Computed values

Cr₂MnS₂Se₂ [No. 216] | DFT-r2SCAN | vibrational free energy (50 K): 39 meV/atom | vibrational free energy (100 K): 36 meV/atom | vibrational free energy (200 K): 22 meV/atom | vibrational free energy (298 K): -3 meV/atom | vibrational free energy (600 K): -120 meV/atom | vibrational free energy (1000 K): -334 meV/atom
CoMgNiZr [No. 216] | DFT-r2SCAN | electrons per atom (filled shells, Zr 4d): 3.5 | band centre from the Fermi level (filled shells, Zr 4d): -2.29 eV | electrons per atom (filled shells, Co 3d): 7.9 | band centre from the Fermi level (filled shells, Co 3d): -2.07 eV | electrons per atom (filled shells, Ni 3d): 8.9 | band centre from the Fermi level (filled shells, Ni 3d): -2.11 eV
VCo2Pt6 [Fmmm] | DFT-r2SCAN | mean Bader charge (V): 1.42 e | mean Bader charge (Co): 0.56 e | mean Bader charge (Pt): -0.42 e
I41/amd Sn(110) on Fd-3m C(110), fit 3 | r2SCAN+rVV10 | shortest distance across: 2.21 Å
Ca₂O₄V [No. 55] | r2SCAN+U | magnetic moment: 0.1 μB/atom
IrRuScZr [No. 216] | DFT-r2SCAN | shear modulus: 87.7 GPa | Young's modulus: 228 GPa | Poisson ratio: 0.30 | density: 10.5 g/cm³ | hydrostatic bulk modulus: 187 GPa | universal anisotropy index: 0.05
Cd2AsCl [I-42d] | HISS | computed band gap: 1.7 eV
MnPdCuAu [I-4m2] | DFT-r2SCAN | electrons per atom (filled shells, Au 5d): 9.7 | band centre from the Fermi level (filled shells, Au 5d): -5.45 eV
cubic Al(110) grown on cubic Ca₃SnO(110) | r2SCAN+rVV10 (remark: this method failed a lab check: work of separation) | work of separation: 1.38 J/m²
cinnabar (HgS) [P3221], O on S's site | r2SCAN+rVV10 with HSE06 band edges | emission width at 300 K (hole capture at charge -2): 0.45 eV
strontium gallate (SrGa₂O₄) [No. 4], temperature: 300 | Boltzmann equation in PET-MAD, on a structure that the potential relaxed and DFT didn't | mean lattice thermal conductivity at 300 K by the Boltzmann equation in a learned potential: 2.01 W/(m K) | lattice thermal conductivity in its best direction at 300 K by the Boltzmann equation in a learned potential: 2.33 W/(m K) | lattice thermal conductivity in its worst direction at 300 K by the Boltzmann equation in a learned potential: 1.73 W/(m K) | ratio of the best direction's lattice thermal conductivity to the worst's at 300 K by the Boltzmann equation in a learned potential: 1.34 | mean lattice thermal conductivity with one isotope of each element at 300 K by the Boltzmann equation in a learned potential: 2.02 W/(m K) | mean width of the phonons, as a share of their frequency, at 300 K by the Boltzmann equation in a learned potential: 2.76 %
Ag4NiAu [P4/mmm], on the lattice of Rh4NiAu | GAM | lowest optical phonon at the zone centre (negative if imaginary): 45.30 cm⁻¹
Fe₄NiO₈Zn [No. 160] | r2SCAN+U | other spins edge below the valence band top: 0.50 eV | other spins edge above the conduction band bottom: 1.44 eV
HgSe₄SiTl₂ [No. 121], neutral Si antisite on the Hg site, relative to the pure elements, supercell of 32 atoms | DFT (LDA) (remark: doubtful: it includes the strain energy of another functional's geometry) | formation energy: 0.7 eV
La3MoN5 [I4/mcm] | r2SCAN with spin–orbit coupling (remark: The undoped crystal's own electrons and holes change the coefficient by 10 μV/K or more up to 10¹⁹ per cm³ at 900 K, and the second set's often at heavier doping and lower temperature too. Those values hang on the gap, and on giving electrons and holes the same relaxation time. r2SCAN usually makes a gap too narrow. HSE06 gives these bands a gap of 1.48 eV) | undoped Seebeck coefficient (600 K): 145 μV/K | undoped Seebeck coefficient (900 K): 163 μV/K
potassium pentafluorobismuthate(III) (K₂BiF₅) [No. 62] | DFT-r2SCAN | electron Frohlich coupling: 6.10 | hole Frohlich coupling: 14.4 | mean longitudinal polar phonon: 43 meV